CaGeHIn (P3m1, trigonal) by HSE06 => E_f -0.33 eV per atom